compound  space group  functional  remark  highest polar longitudinal frequency [cm-1]
BiF6Rb  R-3, rhombohedral  r²SCAN  -  582
CrHfF6  I4/mmm  r2SCAN+U and HSE06  has imaginary modes  645
TlCuThSe3  Cmcm  r2SCAN and r2SCAN+rVV10  -  223
Al2CaS4  Fddd, orthorhombic  r²SCAN  -  530